Calculated properties

Formula & Space group & Functional & Remark & Result \\
\hline
Ni3V2O8 & Cmce & r2SCAN+D3 & - & net magnetic moment 2.00 μB per formula unit \\
Ti2O3S & C2/m & DFT-r2SCAN & - & magnetic moment 0.00 μB per formula unit \\
tetrataenite (FeNi) & - & DFT-r2SCAN & - & magnetic moment 3.44 μB per formula unit \\
Fe5Ga & Cmmm & DFT-r2SCAN & - & total magnetic moment 13.12 μB per formula unit \\
Zn3PtO5 & Pca2_1 & DFT-r2SCAN & - & magnetic moment 0.00 μB per formula unit \\
δ-zirconium(II) hydride & Fm-3m & DFT-r2SCAN & - & magnetic moment per formula unit 0.00 μB \\
Bi2SeS2 & Pnma & r2SCAN+rVV10 & - & total spin moment 0.00 μB/formula unit \\
In5Se8 & F-43m & DFT-r2SCAN & the magnetic order is undecided & magnetic moment per formula unit 0.78 μB \\
Nb36CuGa17C18 & P-6m2 & DFT-r2SCAN & - & magnetic moment per formula unit 0.00 μB \\
copper(I) gallium oxide (CuGaO2) & P3m1 & DFT-PBEsol & - & total magnetic moment 0.10 μB per formula unit \\
ScAlGe & Cmcm & DFT-r2SCAN & - & net magnetic moment 0.00 μB per formula unit \\
VBeSi & Pnma & DFT-r2SCAN & - & magnetic moment 0.00 μB per formula unit \\